Computed values

formula  space group  functional  result
MnBaS3  #15  r2SCAN  volume of the conventional unit cell (20 atoms) 448.8 Å³
GeSnC2  #160  PET-OMat-S (machine-learned potential)  volume of the conventional unit cell (hexagonal axes, 12 atoms) 177.1 Å³
SrTiNiAs2  I-4m2  LDA  volume of the conventional unit cell (10 atoms) 189.0 Å³
Nb3C2N  #71  PBEsol  volume of the conventional unit cell 130.3 Å³; number of atoms in the cell 12; volume per atom 10.86 Å³
Cu3Ta  #194  PBEsol  volume of the conventional unit cell 104.0 Å³; number of formula units Z 2
Ba3Sc2(PO4)4  P21/c  r2SCAN  volume of the conventional unit cell 712.5 Å³; number of formula units Z 2
ScCaAsF2  #156  HSEsol  volume of the conventional unit cell 82.65 Å³; number of atoms in the cell 5
RuVNb  #8  MACE-MPA-0 (machine-learned potential)  volume of the conventional unit cell (6 atoms) 90.33 Å³